Computed values

With PBEsol+DMFT at 600 K with U = 12 eV and a fixed double counting, paramagnetic, we obtain for cubic trinickel tetrasulfide [Fd-3m, no. 227] (u: 12.0, double counting: fixed, kelvin: 600) a DMFT gap in the paramagnetic phase of 0.0 eV, a m*/m_band (DMFT) of 1.40, a DMFT-calculated electronic heat capacity coefficient per f.u. of 15.8 mJ/(mol K²), a largest persistent on-site moment along one axis in the paramagnetic DMFT solution of 0.10 Bohr magnetons and a largest unscreened (instantaneous) local moment along one axis within DMFT of 1.13 Bohr magnetons.
With r2SCAN+DMFT at 600 K with a fixed double counting, paramagnetic, we obtain for Pd8Sb [I4/mmm] a DMFT gap in the paramagnetic phase of 0.0 eV, a m*/m_band (DMFT) of 1.10, a largest unscreened (instantaneous) local moment along one axis within DMFT of 0.64 Bohr magnetons and a largest persistent on-site moment along one axis in the paramagnetic DMFT solution of 0.00 Bohr magnetons.
With PBEsol+DMFT at 600 K with a fixed double counting, paramagnetic, we obtain for Ni11S24 [P2/m] (double counting: fixed, kelvin: 600) a DMFT gap in the paramagnetic phase of 0.0 eV, a m*/m_band (DMFT) of 1.70, a DMFT-calculated electronic heat capacity coefficient per f.u. of 102.5 mJ/(mol K²), a largest persistent on-site moment along one axis in the paramagnetic DMFT solution of 0.40 Bohr magnetons and a largest unscreened (instantaneous) local moment along one axis within DMFT of 1.12 Bohr magnetons.
Calculations on tetragonal Cr5CoGa3 [I4mm, no. 107] (double counting: fixed, bands: pbesol, kelvin: 600) with PBEsol+DMFT at 600 K with a fixed double counting, paramagnetic yield a DMFT gap in the paramagnetic phase of 0.0 eV, a m*/m_band (DMFT) of 2.48, a DMFT-calculated electronic heat capacity coefficient per f.u. of 81.3 mJ/(mol K²), a long-lived local magnetic moment (DMFT) of 1.73 Bohr magnetons and an equal-time local moment from DMFT of 2.68 Bohr magnetons.
As measured, MnAl6 (Cmcm) has a band gap of 0 eV (metallic, no gap). With PBEsol+DMFT at 600 K with a fixed double counting, paramagnetic, we obtain for MnAl6 [Cmcm] a DMFT gap in the paramagnetic phase of 0.0 eV, a m*/m_band (DMFT) of 1.25, a DMFT-calculated electronic heat capacity coefficient per f.u. of 5.8 mJ/(mol K²), a largest unscreened (instantaneous) local moment along one axis within DMFT of 1.92 Bohr magnetons and a largest persistent on-site moment along one axis in the paramagnetic DMFT solution of 0.28 Bohr magnetons.
Calculations on L10 NiPd [P4/mmm, no. 123] (j: 0.3, double counting: fixed, bands: pbesol, kelvin: 600) with PBEsol+DMFT at 600 K with J = 0.3 eV and a fixed double counting, paramagnetic yield a DMFT gap in the paramagnetic phase of 0.0 eV, a m*/m_band (DMFT) of 2.23, a DMFT-calculated electronic heat capacity coefficient per f.u. of 28.8 mJ/(mol K²), a largest persistent on-site moment along one axis in the paramagnetic DMFT solution of 0.50 Bohr magnetons and a largest unscreened (instantaneous) local moment along one axis within DMFT of 1.03 Bohr magnetons.
With PBEsol+DMFT at 600 K with a fixed double counting, paramagnetic, we obtain for trigonal Fe5Pt [P-3m1, no. 164] (double counting: fixed, bands: pbesol, kelvin: 600) a DMFT gap in the paramagnetic phase of 0.0 eV, a largest persistent on-site moment along one axis in the paramagnetic DMFT solution of 2.37 Bohr magnetons and a largest unscreened (instantaneous) local moment along one axis within DMFT of 2.66 Bohr magnetons.
With r2SCAN+DMFT at 600 K with J = 1 eV and a fixed double counting, paramagnetic, we obtain for Mn2VGe [Fm-3m] (j: 1.0, double counting: fixed, kelvin: 600) a DMFT gap in the paramagnetic phase of 0.0 eV, a largest persistent on-site moment along one axis in the paramagnetic DMFT solution of 2.29 Bohr magnetons and a largest unscreened (instantaneous) local moment along one axis within DMFT of 2.95 Bohr magnetons.
As measured, LaFeSiH (ZrCuSiAs type, P4/nmm) has a band gap of 0 eV (a metal, no gap). With PBEsol+DMFT at 600 K with a fixed double counting, paramagnetic, we obtain for LaFeSiH [P4/mmm] a DMFT gap in the paramagnetic phase of 0.0 eV, a m*/m_band (DMFT) of 1.90, a DMFT-calculated electronic heat capacity coefficient per f.u. of 18.4 mJ/(mol K²), a largest unscreened (instantaneous) local moment along one axis within DMFT of 1.98 Bohr magnetons and a largest persistent on-site moment along one axis in the paramagnetic DMFT solution of 0.90 Bohr magnetons.
Calculations on MnFeF6 [C2/c] (double counting: following, kelvin: 1200) with PBEsol+DMFT at 1200 K, paramagnetic yield a DMFT gap in the paramagnetic phase of 2.4 eV, a largest persistent on-site moment along one axis in the paramagnetic DMFT solution of 4.80 Bohr magnetons and a largest unscreened (instantaneous) local moment along one axis within DMFT of 4.83 Bohr magnetons.
With r2SCAN+DMFT at 600 K with a fixed double counting, paramagnetic, we obtain for hexagonal Nb16CrAl7C8 [P-6m2, no. 187] (double counting: fixed, bands: r2scan, kelvin: 600) a DMFT gap in the paramagnetic phase of 0.0 eV, a largest persistent on-site moment along one axis in the paramagnetic DMFT solution of 2.62 Bohr magnetons and a largest unscreened (instantaneous) local moment along one axis within DMFT of 3.19 Bohr magnetons.
Calculations on orthorhombic Hf3TiN2 [Amm2, no. 38] with PBEsol+DMFT at 600 K with a fixed double counting, paramagnetic yield a DMFT gap in the paramagnetic phase of 0.0 eV, a m*/m_band (DMFT) of 1.10, a DMFT-calculated electronic heat capacity coefficient per f.u. of 6.9 mJ/(mol K²), an equal-time local moment from DMFT of 1.556 Bohr magnetons and a long-lived local magnetic moment (DMFT) of 0.10 Bohr magnetons.